chromium silicon telluride (R-3), calculated at 600 K; r²SCAN+rVV10; frequency below which heat is carried in 100 nm grains (50%): 50 cm-1; frequency below which heat is carried in 100 nm grains (90%): 82 cm-1
magnesium hafnate (R3c), calculated at 600 K; r²SCAN; frequency below which heat is carried in 100 nm grains (50%): 84 cm-1; frequency below which heat is carried in 100 nm grains (90%): 159 cm-1
EuCuTeO6 (P-31c), at 300 K; r²SCAN; frequency below which heat is carried in 100 nm grains (50%): 83 cm-1; frequency below which heat is carried in 100 nm grains (90%): 261 cm-1
AsLaP4 (P21/m), calculated at 600 K; r²SCAN; frequency below which heat is carried in 100 nm grains (50%): 59 cm-1; frequency below which heat is carried in 100 nm grains (90%): 134 cm-1
CoSSn (P21/c), calculated at 300 K; r²SCAN; frequency below which heat is carried in 100 nm grains (50%): 75 cm-1; frequency below which heat is carried in 100 nm grains (90%): 150 cm-1
CsFe(SO4)2 (P-3), at 300 K; r²SCAN+U; frequency below which heat is carried in 100 nm grains (50%): 66 cm-1; frequency below which heat is carried in 100 nm grains (90%): 284 cm-1
Lu6IrO12 (R-3), at 600 K; r²SCAN; frequency below which heat is carried in 100 nm grains (50%): 56 cm-1; frequency below which heat is carried in 100 nm grains (90%): 352 cm-1
Ba3MgIr2O9 (P-3m1), at 600 K; r²SCAN; frequency below which heat is carried in 100 nm grains (50%): 74 cm-1; frequency below which heat is carried in 100 nm grains (90%): 187 cm-1
Hf3Mn2S8 (C2/m), calculated at 300 K; r²SCAN; frequency below which heat is carried in 100 nm grains (50%): 45 cm-1; frequency below which heat is carried in 100 nm grains (90%): 135 cm-1
CoGaO6Te (P42nm), calculated at 600 K; r²SCAN+U; frequency below which heat is carried in 100 nm grains (50%): 126 cm-1; frequency below which heat is carried in 100 nm grains (90%): 267 cm-1
NaNbSe2 (P63/mmc), calculated at 600 K; r²SCAN; frequency below which heat is carried in 100 nm grains (50%): 99 cm-1; frequency below which heat is carried in 100 nm grains (90%): 171 cm-1
KNaO5Si2 (P21/c), calculated at 600 K; r²SCAN; frequency below which heat is carried in 100 nm grains (50%): 109 cm-1; frequency below which heat is carried in 100 nm grains (90%): 687 cm-1
N6Si2Sr5 (C2/c), calculated at 600 K; r²SCAN; frequency below which heat is carried in 100 nm grains (50%): 91 cm-1; frequency below which heat is carried in 100 nm grains (90%): 645 cm-1
NaLuSiO4 (Pnma), at 300 K; r²SCAN; frequency below which heat is carried in 100 nm grains (50%): 77 cm-1; frequency below which heat is carried in 100 nm grains (90%): 201 cm-1
BaGaAsO (P63mc), at 600 K; r²SCAN; frequency below which heat is carried in 100 nm grains (50%): 69 cm-1; frequency below which heat is carried in 100 nm grains (90%): 138 cm-1
MgNiO2 (P4/mmm), calculated at 600 K; r²SCAN+U; frequency below which heat is carried in 100 nm grains (50%): 190 cm-1; frequency below which heat is carried in 100 nm grains (90%): 392 cm-1